DFT results

formula, symmetry, method, AFQMC correction to E_coh [eV atom⁻¹]
Al3O3N, R-3m, AFQMC on cohesion (against r²SCAN), 0.02